| Compound | Space group | System | Functional | Result |
|---|---|---|---|---|
| InGeSe<sub>3</sub> | P-31m | - | r2SCAN+rVV10 and r2SCAN | electron Frohlich coupling 0.426; electron polaron binding 9.3 meV; electron polaron mass 0.14 m_e; hole Frohlich coupling 1.31; hole polaron binding 29 meV; hole polaron mass 1.2 m_e |
| ordered Sr<sub>0.5</sub>Ca<sub>0.5</sub>HfTa<sub>2</sub>O<sub>6</sub> | Pmm2 | - | r2SCANh | net magnetic moment 0.00 μB/atom |
| ordered Hf<sub>0.5</sub>Zr<sub>0.5</sub>Ti<sub>2</sub>MoC<sub>3</sub> | Pm | - | PET-OMat-S (machine-learned potential) | shear modulus (Hill average) 85.62 GPa; Young's modulus (Hill average) 223.9 GPa; Poisson's ratio (Hill average) 0.307; longitudinal speed of sound in a polycrystal 6.617 km/s; transverse speed of sound in a polycrystal 3.489 km/s; elastic Debye temperature 504.1 K |
| ordered GaP<sub>0.2</sub>As<sub>0.6</sub>Sb<sub>0.2</sub> | R3m | +2.25% uniaxial strain along [11-20] | GGA-PBEsol | lowest optical phonon at the zone centre (negative if imaginary) 37.41 cm⁻¹ |